Computed values

Task: estimate the PBEsol+DMFT result for VTaSi2As2 [P4mm] (+3.6% biaxial (110) strain at constant perpendicular cell length).
Answer: Sommerfeld coefficient 4.098 mJ/(mol K²)

Q: What does PBEsol+DMFT give for a slab cut parallel to the (100) plane of Al8Cu (roughly 8 Å in thickness, a {110} face of the cubic parent, outermost aluminum substituted with cobalt)?
A: The Sommerfeld coefficient is 41.328 mJ/(mol K²).

Task: estimate the PBEsol+DMFT result for GaZnCo2Pt2Hf2 [P-4m2] (uniaxial [110] strain of +1.5%).
Answer: Sommerfeld coefficient 48.208 mJ/(mol K²)

Q: What does PBEsol+DMFT give for GaAlRh2Fe2Ti2 [P-4m2]?
A: The Sommerfeld coefficient is 2.088 mJ/(mol K²).

Q: What does PBEsol+DMFT give for marcasite-type nickel diantimonide (NiSb2)?
A: The Sommerfeld coefficient is 3.543 mJ/(mol K²).

Q: What does PBEsol+DMFT give for VPtS3Te [P3m1]?
A: The Sommerfeld coefficient is 26.868 mJ/(mol K²).

Q: What does PBEsol+DMFT give for Zr2Ti2O [P4/mmm] (biaxial ε_∥ = +1.6%, (110) plane)?
A: The Sommerfeld coefficient is 15.520 mJ/(mol K²).

Q: What does PBEsol+DMFT give for NiRu2 [C2/m]?
A: The Sommerfeld coefficient is 13.161 mJ/(mol K²).

Task: estimate the PBEsol+DMFT result for Ta2WVTe8 [P3m1] (-0.8% biaxial strain in the (0001) plane).
Answer: Sommerfeld coefficient 37.69 mJ/(mol K²)

Q: What does PBEsol+DMFT give for a sheet of CrPd2O6 [C2/m] (1 layer)?
A: The Sommerfeld coefficient is 80.010 mJ/(mol K²).

Task: estimate the PBEsol+DMFT result for FeMnGe2 [P4/mmm] (-2.25% biaxial (100) strain at constant perpendicular cell length).
Answer: Sommerfeld coefficient 13.380 mJ/(mol K²)

Q: What does PBEsol+DMFT give for a slab cut parallel to the (110) plane of CuNiCoTi (≈8-Å-thick layer)?
A: The Sommerfeld coefficient is 14.856 mJ/(mol K²).

Q: What does PBEsol+DMFT give for RuY [Pm-3m]?
A: The Sommerfeld coefficient is 3.452 mJ/(mol K²).

Q: What does PBEsol+DMFT give for Bi2PtPdO8 [P2/m] (biaxial ε_∥ = +0.5%, (100) plane)?
A: The Sommerfeld coefficient is 12.70 mJ/(mol K²).

Q: What does PBEsol+DMFT give for Sr3RuS6 [R-3c]?
A: The Sommerfeld coefficient is 9.17 mJ/(mol K²).

Task: estimate the PBEsol+DMFT result for PtAl3Mo2W2 [Cmm2].
Answer: Sommerfeld coefficient 14.040 mJ/(mol K²)

Q: What does PBEsol+DMFT give for GaZnCo6Ge4 [P6/mmm]?
A: The Sommerfeld coefficient is 41.93 mJ/(mol K²).

Q: What does PBEsol+DMFT give for Co3Si [P63/mmc]?
A: The Sommerfeld coefficient is 18.992 mJ/(mol K²).

Q: What does PBEsol+DMFT give for Ti2Ta5Nb [I4/mmm]?
A: The Sommerfeld coefficient is 33.104 mJ/(mol K²).

Q: What does PBEsol+DMFT give for IrRuSrO6 [P312]?
A: The Sommerfeld coefficient is 28.854 mJ/(mol K²).

Task: estimate the PBEsol+DMFT result for the (100) face of NiRuLaAs2 [P4/nmm] (t_film = 4.2 Å).
Answer: Sommerfeld coefficient 12.040 mJ/(mol K²)

Task: estimate the PBEsol+DMFT result for lanthanum chromate(V) (LaCrO4) [C2/c] (fixed LaMoO4 cell).
Answer: Sommerfeld coefficient 34.860 mJ/(mol K²)

Q: What does PBEsol+DMFT give for VPd6Au2 [C2/m]?
A: The Sommerfeld coefficient is 37.476 mJ/(mol K²).

Q: What does PBEsol+DMFT give for Cr5Ge3C [P63/mcm] (uniaxial strain ∥ [0001]: -3.6%, transverse dimensions constant)?
A: The Sommerfeld coefficient is 38.925 mJ/(mol K²).